Computed values

Crystal & Symmetry & Theory & Remark & Result \\
\hline
Mg$_3$Pt$_2$Au & P4/mmm, #123 & PBEsol & - & volume per atom 16 Å³/atom \\
Ca$_6$Si$_2$NF & Fm$\bar{3}$m, #225 & r²SCAN + spin-orbit coupling & The undoped crystal's own electrons and holes change the coefficient by 10 μV/K or more up to 10¹⁸ per cm³ at 600 K and up to 10¹⁹ at 900 K, and the second set's often at heavier doping and lower temperature too. Those values hang on the gap, and on giving electrons and holes the same relaxation time. r2SCAN usually makes a gap too narrow. HSE06 gives these bands a gap of 0.66 eV & intrinsic conductivity per unit relaxation time (σ/τ) at T = 300 K 0.0015 ×10¹⁸ per Ω m s; intrinsic conductivity per unit relaxation time (σ/τ) at T = 600 K 0.16 ×10¹⁸ per Ω m s; intrinsic conductivity per unit relaxation time (σ/τ) at T = 900 K 0.97 ×10¹⁸ per Ω m s \\